monoclinic O3SnSr [C2/m, monoclinic], on the lattice of CaSnO3 by HISS -> theoretical electronic band gap 5.04 eV; vs lab value: unstrained O3SnSr (perovskite, Pnma): optical gap = 4.06 eV
monoclinic MnO3Zn2 [Cc, monoclinic] by r²SCAN+U -> compression modulus 139 GPa
orthorhombic CO2 [Pbcn, orthorhombic], at 3 GPa by HSE06+D3 -> theoretical electronic band gap 8.53 eV
rhombohedral PbSSeSn [R3m, rhombohedral] by LDA (remark: without LO-TO splitting) -> ω_max(Γ) 229 cm^-1
orthorhombic Fe2IrNi [Cmmm, orthorhombic] by r2SCAN -> λ at the reflectance dip 690 nm, reflectivity at the bottom of the spectral dip 63 %
orthorhombic HfIn2O5 [Pnma, orthorhombic] by r2SCAN -> V_zz(Hf) -16.1 ×10²¹ V/m², Hf quadrupolar asymmetry parameter η_Q 0.50, magnitude of e²qQ/h at the Hf site 1314 MHz, highest NQR transition frequency for Hf 274 MHz
monoclinic BRh4Si [C2/c, monoclinic] by r2SCAN -> ε_1 at 633 nm -8.0, imaginary part of the relative permittivity at 633 nm 19
Zr3Ni3Bi4 [I-43d] by r²SCAN shifted to the HSE06 gap+SOC -> n_∞ 5.77, high-frequency dielectric constant 33.3, refractive index at 589 nm 4.65, absorption threshold for vertical transitions at α = 1 μm⁻¹ 0.74 eV, theoretical onset energy in excess of the band gap E_g 0.25 eV, absorption threshold for vertical transitions at α = 10 μm⁻¹ 0.99 eV
monoclinic HfMg2N6Nb3 [C2/m, monoclinic] by r2SCAN -> ε_1 at 633 nm -4.0, imaginary part of the relative permittivity at 633 nm 9.5
cubic Al12GaMg16 [I-43m, cubic] by r2SCAN -> average volume per atom 19.7 Å³ per atom
Rb4ScSbCl12 [P4/mmm] by r²SCAN+rVV10 -> energy above the convex hull 0.0 meV/atom, atomisation energy per atom 3.43 eV atom⁻¹, D_calc 3.10 g/cm^3, ΔH_f (incl. SOC) -1.980 eV atom⁻¹
Ti2PTe [R3m] by r2SCAN -> intraband plasma frequency 3.85 eV, v_F,rms 4.01 ×10⁵ m/s, resistivity–mean free path product (ρλ) 13.7 ×10⁻¹⁶ Ω m², min. plasma freq. 3.79 eV, largest principal value of ω_p 3.98 eV, ρ × λ (best axis) 12.9 ×10⁻¹⁶ Ω m²
HfZr2Co [Cmcm] by r2SCAN -> N(E_F) 0.79 per eV per atom
triclinic Br3ClCsCu2Tl [P1, triclinic] by PBEsol -> ⟨ε_∞⟩ 3.832, mean long-wavelength refractive index 1.958
C6H12N4OS [P-1] by r²SCAN+rVV10 -> rate of change of the band gap with pressure -82.0 meV/GPa, theoretical volume deformation potential of the band gap a_V 1.16 eV, theoretical a_V (lowest direct gap) 0.98 eV, bulk modulus 14.2 GPa
CdHfSi2O7 [C2] by MACE-MPA-0 (machine-learned potential) -> average volume per atom 12.6 Å³ per atom